At the r²SCAN level, the (001) surface of LiReO4 (P-1) (ending in 3 O over Li) shows a computed Eg,surf of 4.64 eV.
At the HSE06+D3(BJ) level, N₂S₃O₂ (C2/c, No. 15) (P = 6 GPa) (remark: without LO-TO splitting) shows a highest Γ-point phonon frequency of 1267 cm⁻¹.